Computed values

When monoclinic BiSb$_3$As$_4$Te$_4$ (Cm) is calculated with rev-vdW-DF2, the cell volume is 736.7 Å³ and the number of formula units Z is 2.

When Hf2Au3Ga3 (Amm2) is calculated with RPBE, the cell volume is 295.3 Å³ and the number of formula units Z is 2.

When cubic BeO (Pm$\bar{3}$n) is calculated with r2SCAN, the cell volume V (12 atoms) is 99.96 Å³ and the volume per atom is 8.330 Å³.

When tetragonal CuSnO$_2$ (P4mm) is calculated with LDA, the cell volume is 59.57 Å³, the number of atoms in the cell is 4 and the volume per atom is 14.89 Å³.

We ran r2SCAN on cubic Ag$_2$Se (Fm$\bar{3}$m) and found that its cell volume V (Z = 4) is 261.2 Å³.

When orthorhombic NbPdGe (Pnma) is calculated with PBEsol, the volume of the conventional unit cell (Z = 4) is 186.6 Å³.

We ran LDA on Zn3Se2Te (Imm2) and found that its cell volume is 282.8 Å³ and its number of atoms in the cell is 12.

We ran HSE06 on monoclinic P$_2$Te$_2$O$_9$ (Cc) and found that its unit cell volume (52 atoms) is 696.8 Å³.

When cubic K$_3$TlF$_4$ (Pm$\bar{3}$m) is calculated with r2SCAN, the cell volume is 157.0 Å³, the number of formula units Z is 1 and the volume per atom is 19.62 Å³.

When orthorhombic AlB$_7$P$_8$ (Fmm2) is calculated with PBE+D3(BJ), the unit-cell volume is 1030 Å³ and the number of atoms in the cell is 64.

When tetragonal BaPdZn$_2$Si (I4mm) is calculated with PBEsol, the cell volume is 199.7 Å³ and the number of formula units Z is 2.

We ran PBEsol on orthorhombic PtCuPSe$_2$ (Cmc2$_1$) and found that its volume of the conventional unit cell is 362.9 Å³ and its number of atoms in the cell is 20.

We ran r2SCAN on BaIrPtGa2 (P4/nmm) and found that its cell volume is 205.6 Å³ and its number of formula units Z is 2.

When triclinic Te$_3$SO$_{12}$ (P$\bar{1}$) is calculated with r2SCAN+D4, the cell volume (Z = 4) is 765.4 Å³ and the volume per atom is 11.96 Å³.

When rhombohedral Fe$_3$Ni (R$\bar{3}$m) is calculated with MEAM (force field), the conventional cell volume (hexagonal axes) is 139.6 Å³ and the number of formula units Z is 3.

When orthorhombic KLiO (Pnma) is calculated with r2SCAN, the unit cell volume (12 atoms) is 178.9 Å³.

We ran LDA on Ga5P2AsBi2 (C2) and found that its unit-cell volume (20 atoms) is 479.3 Å³.

We ran r2SCAN+D3(BJ) on hexagonal CdS (P6$_3$/mmc) and found that its volume of the conventional unit cell (Z = 2) is 81.22 Å³.

We ran PBEsol on Cs2Rb6TeSe3 (Fmm2) and found that its unit-cell volume is 2177 Å³ and its number of formula units Z is 4.

We ran r2SCAN on rhombohedral NiOsF$_6$ (R$\bar{3}$) and found that its unit cell volume (hexagonal axes) is 292.6 Å³, its number of formula units Z is 3 and its volume per atom is 12.19 Å³.

When rhombohedral KSc$_4$Zr$_3$N$_8$ (R$\bar{3}$m) is calculated with r2SCAN, the cell volume V (hexagonal axes, 48 atoms) is 600.0 Å³.

We ran PBE on Ru2PtCoAl (I4mm) (remark: doubtful: it relaxed to a cell whose proportions differ from the given one's by over 8%) and found that its volume of the conventional unit cell is 135.9 Å³ and its number of atoms in the cell is 10.

We ran LAK on ZrTi2Mo (P4/mmm) and found that its unit cell volume (Z = 1) is 76.14 Å³.

When monoclinic SnHfSiO$_6$ (P2) is calculated with MACE-MPA-0 (machine-learned potential), the cell volume is 182.0 Å³ and the number of atoms in the cell is 9.